Computed values

* CdPbSeTe (P4/nmm), at 3 GPa: MS-B86bl (remark: doubtful) power reflection coefficient at 589 nm 55.54 %, 589 nm refractive index 4.968, extinction coefficient k at 589 nm 3.014
* CuSe (copper(II) selenide) (No. 160): PBEsol power reflection coefficient at 589 nm 80.34 %, 589 nm refractive index 0.287, extinction coefficient k at 589 nm 2.044, 193 nm refractive index 1.776, extinction coefficient k at 193 nm 1.581